Simulation summary

EAM (force field) predicts that Al$_2$CuNi (P3m1) (remark: doubtful: it relaxed to a cell whose proportions differ from the given one's by over 8%) has a conventional cell volume (4 atoms) of 56.35 Å³. r2SCAN+rVV10 predicts that Ge$_2$InSbS$_5$ (R3m) has a cell volume (hexagonal axes) of 608.0 Å³, a number of atoms in the cell of 27 and a volume per atom of 22.52 Å³. PET-MAD-S 1.6 (machine-learned potential) predicts that HfRu2As2 (I4/mmm) has a conventional cell volume (Z = 2) of 162.5 Å³. PET-MAD-S 1.6 (machine-learned potential) predicts that Bi$_3$In$_3$Pd (I4mm) has a unit cell volume (14 atoms) of 368.9 Å³. MACE-MPA-0 (machine-learned potential) predicts that α′-FeCo has a cell volume V (2 atoms) of 23.32 Å³. SCAN gives Cd$_2$STe (P3m1) a conventional cell volume (4 atoms) of 119.1 Å³ and a volume per atom of 29.77 Å³. SevenNet-0 (machine-learned potential) predicts that HgZnMg$_2$Si$_4$As$_8$ (Pm) has a cell volume of 389.8 Å³, a number of formula units Z of 1 and a volume per atom of 24.36 Å³. r2SCAN+rVV10 predicts that BC$_8$N (Pm) has a cell volume V of 698.4 Å³ and a number of atoms in the cell of 80. DFT (r2SCAN) predicts that Pb$_2$Si (Imm2) has a unit cell volume (Z = 4) of 402.2 Å³. DFT (r2SCAN) predicts that yttrium sulfide (Y$_2$S$_3$) (C2/m) has a cell volume (20 atoms) of 518.6 Å³. hybrid DFT (HSE06) predicts that Be$_2$CdSe$_3$ (Cmc2$_1$) has a unit cell volume (24 atoms) of 486.0 Å³ and a volume per atom of 20.25 Å³. hybrid DFT (HSE06) gives lithium metatitanate (Li$_2$TiO$_3$) (C2/m) a cell volume V of 210.2 Å³ and a number of formula units Z of 4.